r2SCAN+rVV10 with HSE06 band edges predicts that a trigonal GST(0001)/cubic barium fluoride (111) junction has a band offset VBM(Ge$_2$Sb$_2$Te$_5$) − VBM(BaF$_2$) of 4.23 eV and a band offset CBM(Ge$_2$Sb$_2$Te$_5$) − CBM(BaF$_2$) of -4.27 eV.

r2SCAN+rVV10 with HSE06 band edges gives an orthorhombic ruthenium diarsenide (010)/hexagonal silver cobalt oxide (10$\bar{1}$4) junction a band offset VBM(RuAs$_2$) − VBM(AgCoO$_2$) of 0.33 eV and a band offset CBM(RuAs$_2$) − CBM(AgCoO$_2$) of -1.47 eV.

r2SCAN+rVV10 with HSE06 band edges gives a rhombohedral NaErS$_2$(10$\bar{1}$4)/tetragonal AlGaAs$_2$(100) [zincblende (110)] junction, lattice match 2 (remark: 4f levels left out) a band offset VBM(NaErS$_2$) − VBM(AlGaAs$_2$) of -1.78 eV and a band offset CBM(NaErS$_2$) − CBM(AlGaAs$_2$) of -0.387 eV.

r2SCAN+rVV10 with HSE06 band edges predicts that Amm2 BaTiO3(010) on P61 In2Se3(10-10) has a band offset VBM(BaTiO$_3$) − VBM(In$_2$Se$_3$) of -1.90 eV and a band offset CBM(BaTiO$_3$) − CBM(In$_2$Se$_3$) of -0.250 eV.

HSE06 gives a zinc-blende beryllium telluride (110)/tetragonal Si$_3$Ge(112) [diamond structure (110)] junction, lattice match 3 (remark: this method missed its lab check) a band offset VBM(BeTe) − VBM(Si$_3$Ge) of -0.46 eV and a band offset CBM(BeTe) − CBM(Si$_3$Ge) of 1.08 eV.

r2SCAN+rVV10 with HSE06 band edges gives a cubic strontium sulfide (100)/tetragonal Cu$_2$CdSiTe$_4$(001) junction a band offset VBM(SrS) − VBM(Cu$_2$CdSiTe$_4$) of -1.50 eV and a band offset CBM(SrS) − CBM(Cu$_2$CdSiTe$_4$) of 0.77 eV.

r2SCAN+rVV10 with HSE06 band edges predicts that a rhombohedral yttrium oxyfluoride (0001)/antiperovskite Na$_3$OCl(100) junction has a band offset VBM(YOF) − VBM(Na$_3$OCl) of -1.21 eV and a band offset CBM(YOF) − CBM(Na$_3$OCl) of 1.78 eV.

r2SCAN+rVV10 with HSE06 band edges predicts that a rhombohedral La$_2$GeI$_2$(0001)/monoclinic Ga$_4$GeO$_8$(20$\bar{1}$) junction has a band offset VBM(La$_2$GeI$_2$) − VBM(Ga$_4$GeO$_8$) of 4.13 eV and a band offset CBM(La$_2$GeI$_2$) − CBM(Ga$_4$GeO$_8$) of 0.52 eV.

r2SCAN+rVV10 with HSE06 band edges predicts that a rhombohedral RbDyS$_2$(0001)/cubic gallium arsenide (111)B junction (remark: 4f levels left out) has a band offset VBM(RbDyS$_2$) − VBM(GaAs) of -2.12 eV and a band offset CBM(RbDyS$_2$) − CBM(GaAs) of -0.286 eV.

r2SCAN+rVV10 with HSE06 band edges predicts that a cubic lead sulfide (100)/tetragonal InGaP$_2$(100) [zincblende (110)] junction has a band offset VBM(PbS) − VBM(InGaP$_2$) of 0.266 eV.

r2SCAN+rVV10 gives a tetragonal copper aluminum diselenide (110)/tetragonal zinc germanium arsenide (110) junction (remark: not checked against measurements) a band offset VBM(CuAlSe$_2$) − VBM(ZnGeAs$_2$) of -0.35 eV and a band offset CBM(CuAlSe$_2$) − CBM(ZnGeAs$_2$) of 0.57 eV.

r2SCAN+rVV10 gives F-43m InAs(110) on I-42d AgAlTe2(110), fit 2 (remark: this method missed its lab check) a band offset VBM(InAs) − VBM(AgAlTe$_2$) of 0.13 eV and a band offset CBM(InAs) − CBM(AgAlTe$_2$) of -1.42 eV.

r2SCAN+rVV10 with HSE06 band edges gives an orthorhombic V$_2$MoO$_8$(010)/tetragonal barium titanate (110) junction a band offset VBM(V$_2$MoO$_8$) − VBM(BaTiO$_3$) of 0.159 eV and a band offset CBM(V$_2$MoO$_8$) − CBM(BaTiO$_3$) of -1.18 eV.

r2SCAN+rVV10 with HSE06 band edges predicts that I-42d CuInTe2(110) on F-43m GaN(110) has a band offset VBM(CuInTe$_2$) − VBM(GaN) of 1.70 eV and a band offset CBM(CuInTe$_2$) − CBM(GaN) of -0.48 eV.

r2SCAN+rVV10 with dielectric-dependent hybrid r2SCAN band edges predicts that a tetragonal zinc tin arsenide (101)/tetragonal zinc germanium arsenide (101) junction, lattice match 2 (remark: not checked against measurements) has a band offset VBM(ZnSnAs$_2$) − VBM(ZnGeAs$_2$) of 0.01 eV and a band offset CBM(ZnSnAs$_2$) − CBM(ZnGeAs$_2$) of -0.34 eV.

r2SCAN+rVV10 with HSE06 band edges predicts that a cuprite cuprous oxide (110)/cubic silicon(110) junction, lattice match 2 has a band offset VBM(Cu$_2$O) − VBM(Si) of -0.654 eV and a band offset CBM(Cu$_2$O) − CBM(Si) of 0.182 eV.

r2SCAN+rVV10 with HSE06 band edges gives a hexagonal SrIn$_2$P$_2$(0001)/rhombohedral Ca$_2$PI(0001) junction, lattice match 2 a band offset VBM(SrIn$_2$P$_2$) − VBM(Ca$_2$PI) of 0.965 eV and a band offset CBM(SrIn$_2$P$_2$) − CBM(Ca$_2$PI) of -0.357 eV.

r2SCAN+rVV10 with HSE06 band edges predicts that a cubic ceria(111)/rhombohedral KPrO$_2$(0001) junction (remark: 4f levels left out) has a band offset VBM(CeO$_2$) − VBM(KPrO$_2$) of -2.15 eV and a band offset CBM(CeO$_2$) − CBM(KPrO$_2$) of -3.69 eV.

r2SCAN+rVV10 with HSE06 band edges predicts that a ferroelectric orthorhombic zirconia(110)/cubic scandium oxide (110) junction has a band offset VBM(ZrO$_2$) − VBM(Sc$_2$O$_3$) of 0.283 eV and a band offset CBM(ZrO$_2$) − CBM(Sc$_2$O$_3$) of 0.0988 eV.

r2SCAN+rVV10 with HSE06 band edges predicts that a cubic indium arsenide (100)/kesterite Cu$_2$ZnGeTe$_4$(001) junction has a band offset VBM(InAs) − VBM(Cu$_2$ZnGeTe$_4$) of -0.311 eV and a band offset CBM(InAs) − CBM(Cu$_2$ZnGeTe$_4$) of -0.410 eV.

r2SCAN+rVV10 with HSE06 band edges gives a rhombohedral aluminum fluoride (01$\bar{1}$2)/rhombohedral gallium oxide (10$\bar{1}$1) junction, lattice match 2 a band offset VBM(AlF$_3$) − VBM(Ga$_2$O$_3$) of -2.25 eV and a band offset CBM(AlF$_3$) − CBM(Ga$_2$O$_3$) of 3.86 eV.

r2SCAN+rVV10 with HSE06 band edges predicts that a cubic rubidium auride oxide (110)/tetragonal BST50(100) [perovskite (110)] junction has a band offset VBM(Rb$_3$AuO) − VBM(BaSrTi$_2$O$_6$) of 2.65 eV and a band offset CBM(Rb$_3$AuO) − CBM(BaSrTi$_2$O$_6$) of 0.316 eV.

r2SCAN+rVV10 with HSE06 band edges predicts that F-43m TiPtSn(110) on Fddd InOF(101) has a band offset VBM(TiPtSn) − VBM(InOF) of 3.19 eV and a band offset CBM(TiPtSn) − CBM(InOF) of 1.26 eV.

r2SCAN+rVV10 with HSE06 band edges gives a tetragonal lanthanum oxyfluoride (100)/β-YSF(10$\bar{1}$0) junction, lattice match 3 a band offset VBM(LaOF) − VBM(YSF) of 0.151 eV and a band offset CBM(LaOF) − CBM(YSF) of 3.01 eV.

r2SCAN+rVV10 with HSE06 band edges gives a trirutile magnesium antimonate (001)/tetragonal barium triselenide (001) junction a band offset VBM(MgSb$_2$O$_6$) − VBM(BaSe$_3$) of -2.36 eV and a band offset CBM(MgSb$_2$O$_6$) − CBM(BaSe$_3$) of -0.947 eV.

r2SCAN+rVV10 with dielectric-dependent hybrid r2SCAN band edges predicts that a cubic cadmium selenide (110)/tetragonal InGaAs$_2$(100) [zincblende (110)] junction (remark: not checked against measurements) has a band offset VBM(CdSe) − VBM(InGaAs$_2$) of -1.13 eV and a band offset CBM(CdSe) − CBM(InGaAs$_2$) of 0.04 eV.

r2SCAN+rVV10 with HSE06 band edges predicts that Fm-3m BaF2(110) on P42/mnm SnO2(110) has a band offset VBM(BaF$_2$) − VBM(SnO$_2$) of -2.21 eV and a band offset CBM(BaF$_2$) − CBM(SnO$_2$) of 3.77 eV.

r2SCAN+rVV10 with HSE06 band edges gives a tetragonal Cu$_2$HgGeS$_4$(001)/cubic barium magnesium tungstate (100) junction a band offset VBM(Cu$_2$HgGeS$_4$) − VBM(Ba$_2$MgWO$_6$) of 1.67 eV and a band offset CBM(Cu$_2$HgGeS$_4$) − CBM(Ba$_2$MgWO$_6$) of -1.53 eV.

r2SCAN+rVV10 with HSE06 band edges gives a tetragonal BST50(110) [perovskite (100)]/tetragonal zinc tin phosphide (100) junction a band offset VBM(BaSrTi$_2$O$_6$) − VBM(ZnSnP$_2$) of -2.36 eV and a band offset CBM(BaSrTi$_2$O$_6$) − CBM(ZnSnP$_2$) of -0.77 eV.

r2SCAN+rVV10 with HSE06 band edges predicts that Fm-3m KCl(110) on Fddd RuAl2(111) has a band offset VBM(KCl) − VBM(RuAl$_2$) of -5.26 eV and a band offset CBM(KCl) − CBM(RuAl$_2$) of 0.74 eV.

r2SCAN+rVV10 with HSE06 band edges predicts that a tetragonal Cs$_2$HgO$_2$(001)/cubic silicon(100) junction has a band offset VBM(Cs$_2$HgO$_2$) − VBM(Si) of -0.180 eV and a band offset CBM(Cs$_2$HgO$_2$) − CBM(Si) of 2.11 eV.

r2SCAN+rVV10 with HSE06 band edges predicts that a monoclinic lead sesquioxide (100)/tetragonal BST50(100) [perovskite (110)] junction has a band offset VBM(Pb$_2$O$_3$) − VBM(BaSrTi$_2$O$_6$) of 1.20 eV and a band offset CBM(Pb$_2$O$_3$) − CBM(BaSrTi$_2$O$_6$) of -0.11 eV.